First-principles data

rhombohedral CIN (R3m, No. 160); PET-MAD-S 1.6+D3(BJ) (machine-learned potential); unit cell volume (hexagonal axes): 227.5 Å³; number of formula units Z: 3
LiCuMn7Te12 (P-3m1); r²SCAN; unit cell volume (42 atoms): 1139 Å³; volume per atom: 27.13 Å³
tetragonal Al2Co (P4/mmm, No. 123); HSE; unit cell volume: 43.27 Å³; number of formula units Z: 1
trigonal Ga3ScAl2N6 (P31m, No. 157); LAK; unit cell volume: 141.0 Å³; number of atoms in the cell: 12
orthorhombic Sc2SnO5 (Pnma, No. 62); SevenNet-l3i5 (machine-learned potential); unit cell volume (Z = 4): 494.7 Å³
monoclinic K2HgCl4 (C2/m, No. 12); r²SCAN; unit cell volume: 408.8 Å³; number of atoms in the cell: 14
cubic Au7Co (Fm-3m, No. 225); r²SCAN (remark: not the ground state); unit cell volume (32 atoms): 544.5 Å³
SrCaSn2Te4 (P2/m); PET-OMat-S (machine-learned potential); unit cell volume: 277.1 Å³; number of atoms in the cell: 8; volume per atom: 34.63 Å³
trigonal ZrSn2S6 (P-31m, No. 162); vdW-DF2; unit cell volume (Z = 1): 231.9 Å³
hexagonal Na2TaNbO4 (P-6m2, No. 187); r²SCAN; unit cell volume (8 atoms): 86.64 Å³
trigonal B3NAs2 (P3m1, No. 156); GGA-PBEsol; unit cell volume (12 atoms): 133.4 Å³
zinc-blende CdS (F-43m, No. 216); WC; unit cell volume: 195.7 Å³; number of formula units Z: 4